First-principles data

tetragonal La2IrPd3Al4 (P-4m2); r2SCAN meta-GGA; states at the Fermi level: 0.71 per eV per atom
tetragonal V5Cr3 (P4/mmm); r2SCAN meta-GGA; states at the Fermi level: 0.99 per eV per atom
monoclinic Ti4Ta2Sn3C3 (C2/c); r2SCAN meta-GGA; states at the Fermi level: 0.49 per eV per atom
hexagonal Sr5Ga5Bi (P-6m2); r2SCAN meta-GGA; states at the Fermi level: 0.14 per eV per atom